DFT results

Formula	Symmetry	Method	Remark	Result
hexagonal Ce2O3	-	HSE06	-	cell volume V 78.85 Å³; number of formula units Z 1
Ca3BeN2O	P4/mmm	HSE06	-	cell volume V 99.58 Å³; number of formula units Z 1
Al2GaK	F-43m, No. 216	r2SCAN	-	cell volume V 350.7 Å³; number of atoms in the cell 16
LaNbF7	Pmmm	r2SCAN+rVV10	-	cell volume V 153.8 Å³; number of formula units Z 1
Ba2Ni3O8	C2/m, No. 12	HSE06	-	cell volume V 336.9 Å³; number of atoms in the cell 26
Gd2Zn2O5	C2/c	PBE+U	-	cell volume V 501.5 Å³; number of atoms in the cell 36
S4SnSr2	Ama2, No. 40	PBE	-	cell volume V 779.2 Å³; number of formula units Z 4
BiK2O6Sb	R3, No. 146	PBEsol	-	cell volume V (hexagonal axes, Z = 3) 496.1 Å³
ordered Cd0.25Zn0.75S	Amm2, No. 38	SevenNet-0 (machine-learned potential)	-	cell volume V (16 atoms) 362.7 Å³
Fe2W Laves phase	-	r2SCAN	-	cell volume V (Z = 4) 154.8 Å³
Ag3Ni	P4/mmm, No. 123	MS-B86bl	-	cell volume V (Z = 1) 61.62 Å³
YCuOS	P4/nmm	r2SCAN+rVV10	-	cell volume V 119.5 Å³; number of formula units Z 2
Hf2Zr2Nb2C3N3	Pm	PBE	-	cell volume V 143.5 Å³; number of formula units Z 1
Nb3MoC3H	P4/mmm, No. 123	r2SCAN	-	cell volume V 85.92 Å³; number of formula units Z 1
Cu4Se3Tl	P4/mmm, No. 123	r2SCAN+rVV10	-	cell volume V (Z = 1) 151.5 Å³; volume per atom 18.94 Å³
ErAgIn	P-62m	PBEsol	-	cell volume V 207.9 Å³; number of formula units Z 3
MgPb4Se4Te	I4mm	GFN1-xTB (tight binding)	-	cell volume V 519.1 Å³; number of atoms in the cell 20
B2CNi2Y	I4/mmm, No. 139	PBE0	-	cell volume V 127.4 Å³; number of atoms in the cell 12; volume per atom 10.62 Å³
Ni6TiV	Cmmm, No. 65	r2SCAN+rVV10	-	cell volume V (16 atoms) 176.7 Å³
Nb5Si3B	P63/mcm	r2SCAN	-	cell volume V 265.9 Å³; number of atoms in the cell 18
Ge5S2Se2Te	R3m	PET-OMat-S (machine-learned potential)	-	cell volume V (hexagonal axes) 709.4 Å³; number of formula units Z 3; volume per atom 23.65 Å³
Co3CuMnZr	R3m, No. 160	HSE06	doubtful	cell volume V (hexagonal axes, Z = 3) 256.3 Å³
Au6Bi2Ca	P3m1, No. 156	r2SCAN	-	cell volume V 385.2 Å³; number of formula units Z 2
Fe3C	P6322	r2SCAN	-	cell volume V (Z = 2) 81.36 Å³
metacinnabar (HgS)	-	Stillinger-Weber (force field)	-	cell volume V 201.0 Å³; number of atoms in the cell 8
As2Bi2Hf3Ti	P3m1, No. 156	PBEsol	-	cell volume V 169.8 Å³; number of atoms in the cell 8
CoTa2O6	P42/mnm	r2SCAN+U	-	cell volume V 206.6 Å³; number of atoms in the cell 18
HfO6Pb2Zr	Fm-3m, No. 225	MACE-MPA-0 (machine-learned potential)	-	cell volume V 585.2 Å³; number of atoms in the cell 40
GaInO3 II	-	SevenNet-0 (machine-learned potential)	-	cell volume V (Z = 2) 119.8 Å³
AlCo4Ga5Pt2	I4/mmm, No. 139	r2SCAN+rVV10	-	cell volume V 298.7 Å³; number of atoms in the cell 24
H6IrP3	P-31m, No. 162	r2SCAN	-	cell volume V 278.6 Å³; number of atoms in the cell 20
Co3NiSi8	Pm-3m, No. 221	LAK	-	cell volume V 153.4 Å³; number of formula units Z 1